DFT results

Crystal, Symmetry, Case, Functional, Remark, Result
Y2ScRh3, P4/mmm, -, r2SCAN, -, mean atoms-in-molecules (AIM) basin volume for Y 14.3 Å^3; mean atoms-in-molecules (AIM) basin volume for Sc 10.4 Å^3; mean atoms-in-molecules (AIM) basin volume for Rh 24.5 Å^3
Cu3Ga3Se2Te4, C2, "Ni substituting for Cu (site 3 of 3), 16.7% Ni", revPBE0, -, calculated largest spacing between adjacent energy levels near the Fermi level 1.799 eV; calculated occupied-unoccupied gap 1.799 eV; net magnetic moment of the simulation cell (spin only) 1 μB; largest on-site spin moment 0.956 μB
VZnP2O7, "P-1, No. 2", -, r2SCAN+U, -, ΔEf -2.37 eV atom⁻¹
R3m MoS2(0001) on Pbcn CaB2O4(001), -, -, r2SCAN+rVV10, -, work of separation (WoS) 0.288 J/m^2; shortest nearest-neighbour distance across the interface 3.00 Å; interfacial dipole energy -0.104 eV
Sc4Co2Pt, R-3m, -, r2SCAN, -, Fermi-level DOS projected onto Sc 3d orbitals (per eV per Sc atom) 0.51; Fermi-level DOS projected onto Co 3d orbitals (per eV per Co atom) 0.29; Fermi-level DOS projected onto Pt 5d orbitals (per eV per Pt atom) 0.058
Cu2SiTe4, "P-42m, No. 111", -, r2SCAN+rVV10, -, Fermi-level DOS projected onto Cu 3d orbitals (per eV per Cu atom) 0.40; Fermi-level DOS projected onto Si 3p orbitals (per eV per Si atom) 0.071; Fermi-level DOS projected onto Te 5s orbitals (per eV per Te atom) 0.009; Fermi-level DOS projected onto Te 5p orbitals (per eV per Te atom) 0.87
Tb2O2Te(103)/BeTe(110), -, -, r2SCAN+rVV10, -, work of separation (WoS) 0.67 J/m^2; shortest nearest-neighbour distance across the interface 1.55 Å; interfacial dipole energy -1.11 eV
AgYPbS2Se, "Cmcm, No. 63", -, r2SCAN, -, ΔEf -1.19 eV atom⁻¹
C8H5NO8U, "C2/c, No. 15", -, r2SCAN+rVV10, -, incompressibility 29 GPa
Al4PtLaGe2, "R-3m, No. 166", -, r2SCAN, -, Al 3p orbital occupancy per atom 2.0; centre of gravity of the occupied Al 3p states with respect to the Fermi energy -4.05 eV; Ge 4s orbital occupancy per atom 1.3; centre of gravity of the occupied Ge 4s states with respect to the Fermi energy -8.73 eV; Ge 4p orbital occupancy per atom 3.1; centre of gravity of the occupied Ge 4p states with respect to the Fermi energy -2.75 eV
Sb4Se3, R-3m, -, r2SCAN+rVV10, -, "root mean square atomic displacement (Sb, ∥ c, 298 K) 0.171 Å; rms displacement of Sb perpendicular to c at 298 K 0.114 Å; root mean square atomic displacement (Se, ∥ c, 298 K) 0.142 Å; rms displacement of Se perpendicular to c at 298 K 0.106 Å"
Ca2LaY5Te8, R-3m, -, r2SCAN+rVV10, -, shear modulus 28 GPa; modulus of elasticity 72 GPa
RuAl(110)/Al2O3(100) (β-gallia type) interface, -, -, r2SCAN+rVV10 with HSE06 band edges, -, n-type Schottky barrier 2.73 eV
ZnCdMgO3, "P3m1, No. 156", -, r2SCAN, -, ΔEf -1.88 eV atom⁻¹
C4H8N2O2S, "P-1, No. 2", -, HSE06+D3, -, calculated electronic band gap 3.56 eV
BaGeV2O8, "P-3, No. 147", -, r2SCAN, -, V 3d orbital occupancy per atom 3.0; occupied V 3d band center relative to the valence band maximum -2.87 eV; O 2p orbital occupancy per atom 4.9; occupied O 2p band center relative to the valence band maximum -1.97 eV
ThCsBr5, "C2/c, No. 15", -, r2SCAN+rVV10, -, magnitude of e²qQ/h at the Th site 3289 MHz; maximum thorium nuclear quadrupole resonance (NQR) frequency 969 MHz
CaLaNS, R3m, -, r2SCAN, -, static k value 21.9
CuRu2W, "Fm-3m, No. 225", -, LDA, -, atomic volume 13.3 Å^3/atom
non-crystalline Te0.75Se0.15Sb0.1, -, -, r2SCAN+rVV10, a learned potential made the glass; this method failed its lab check; its conductivities tend to be low, κAF(600 K) 0.149 W m-1 K-1
RhTi6Sb2, "P-62m, No. 189", -, r2SCAN, -, C_abs/V of a small sphere in water (400–700 nm) 14 μm²/μm³; C_abs/V of a small sphere in water (700–1350 nm) 4.3 μm²/μm³
IrLa3O7, "Cmcm, No. 63", "ruthenium at the iridium position, 1 in 4", PBEsol, -, substitution energy -0.86 eV
MoW2Te4Se2, "P3m1, No. 156", -, r2SCAN+rVV10 shifted to the HSE06 gap, -, n∞ 3.75; high-frequency dielectric constant 14.0; optical constant n at 589 nm 4.49; optical birefringence (λ → ∞) 0.817; birefringence at 589 nm 1.139; threshold energy for direct absorption of 1 per micrometer 1.36 eV
C12H18MoN4O4, "Cc, No. 9", -, r2SCAN+rVV10, -, H–C nearest-neighbor distance 1.08 Å; N–C nearest-neighbor distance 1.33 Å; dNN(N–N) 1.34 Å; C–O nearest-neighbor distance 1.40 Å; Mo–O nearest-neighbor distance 1.71 Å
ScRh2Pt, P4/mmm, -, r2SCAN, -, reflectivity for light of wavelength 450 nm 54 %; reflectivity for light of wavelength 550 nm 56 %; reflectivity for light of wavelength 633 nm 71 %; reflectivity for light of wavelength 650 nm 72 %
PtMg2O4, "Cmmm, No. 65", -, r2SCAN, without LO-TO splitting, ω_max(Γ) 597 cm⁻¹
Sc2CO, "C2/c, No. 15", -, r2SCAN, -, incompressibility 175 GPa
chalcopyrite ZnGeN2, -, -, N12, -, Debye temperature (elastic) 604.7 K
GeSb2Te4(0001)/Na2Se(111), -, -, r2SCAN+rVV10, -, work of separation (WoS) 0.254 J/m^2; shortest nearest-neighbour distance across the interface 3.22 Å; interfacial dipole energy 0.488 eV
VCr2MnO6, "P1, No. 1", -, r2SCAN+U, -, net spin moment 0.00 μ_B/atom
PtHfS3Se, "Cm, No. 8", -, optB88-vdW, -, atomic volume 22.2 Å^3/atom
Sn2TiO6, "P-31m, No. 162", on the lattice of ZrSn2O6, vdW-DF3-opt1, -, lowest zone-center optical phonon frequency (negative if imaginary) 81.13 cm⁻¹